Calculated properties

| Crystal | Symmetry | Case | Functional | Result |
|---|---|---|---|---|
| Cu2GeS4Zn | Ama2 | +1.5% biaxial strain parallel to (100) | DFT (r2SCAN) | longest S bond length in the first coordination shell 2.521 Å; strain along the (100) plane normal -1.561 % |
| Zn5Se3STe | Cm | +1% biaxial strain in the (001) plane | DFT (r2SCAN) | longest S bond length in the first coordination shell 2.396 Å; strain along the (001) plane normal -1.092 % |